Crystal; Space group; System; observed; Method; Remark; Result
Ca₂LaNbO₆; Pc; at 300 K; -; r²SCAN; -; "median mean free path (MFP) of heat-conducting phonons 16 nm; median vg of heat-carrying phonons 3.2 km s⁻¹; median phonon scattering time for heat-carrying modes 4.6 ps"
LuAgSi; P-62m; electrons; -; HSE06 + SOC; -; "max. power factor/τ (T = 300 K) 1.7 ×10¹⁰ W/(m K² s); max. power factor/τ (T = 600 K) 3.9 ×10¹⁰ W/(m K² s); max. power factor/τ (T = 900 K) 7.5 ×10¹⁰ W/(m K² s)"
Nb2O5; C2; holes; -; r2SCAN + SOC; -; "Seebeck coefficient at 900 K and a carrier concentration of 1e+18 cm⁻³ 727 μV/K; Seebeck coefficient at 900 K and a carrier concentration of 1e+19 cm⁻³ 528 μV/K; Seebeck coefficient at 900 K and a carrier concentration of 1e+20 cm⁻³ 334 μV/K; Seebeck coefficient at 900 K and a carrier concentration of 1e+21 cm⁻³ 164 μV/K"
ZnGe(NH3)2(S4)S2; I212121; (101) surface; -; r²SCAN; -; surface energy per unit area 0.22 J/m2
ordered Cd₀.₅Hg₀.₅Te; P4̄m2; 3 + 3 superlattice; -; r²SCAN; doubtful; c-axis phonon thermal conductivity κph at room temperature 0.924 W/m-K
AgNiSr₂; Amm2; -; -; r²SCAN; -; "mean Sr Bader volume 22.9 Å³; mean Ni Bader volume 32.6 Å³; mean Ag Bader volume 35.8 Å³"
AlLa₂Pd₃Zn₄; P4̄m2; -; -; r²SCAN; -; cell volume per atom 19.4 Å³ per atom
Bi₂IrO₆Sr; P2₁/c; -; -; r²SCAN; -; "rate of change of the band gap with pressure -37.7 meV/GPa; calculated volume deformation potential of the band gap aV 2.81 eV; calculated logarithmic volume derivative of the minimum direct bandgap 2.55 eV; d(log moment)/d(log volume) -0.05; K 74.4 GPa"
AsBa₆BiSb₂; P2₁/c; -; -; r2SCAN+rVV10; -; "bulk-to-shear modulus ratio 3.04; longitudinal sound velocity 2.68 km s⁻¹; transverse sound velocity 1.28 km s⁻¹; Debye velocity 1.44 km s⁻¹; Debye temperature 120 K; κph,min 0.23 W/m-K"
InNb₂Ti₄; C2/m; -; -; r²SCAN; -; theoretical density 6.41 g/cm³
Li2BaMnV2O8; P-3; -; -; r2SCAN+U; -; "root-mean-square displacement of lithium along the c axis at 298 K 0.124 Å; root-mean-square displacement of lithium perpendicular to the c axis at 298 K 0.102 Å; root-mean-square displacement of barium along the c axis at 298 K 0.077 Å; root-mean-square displacement of barium perpendicular to the c axis at 298 K 0.098 Å; root-mean-square displacement of manganese along the c axis at 298 K 0.074 Å; root-mean-square displacement of manganese perpendicular to the c axis at 298 K 0.084 Å"
rutile-type O₂Zr; -; -; O2Zr (monoclinic, P21/c): formation enthalpy -1101 kJ/mol; r2SCAN+rVV10; -; heat of formation -3.73 eV atom⁻¹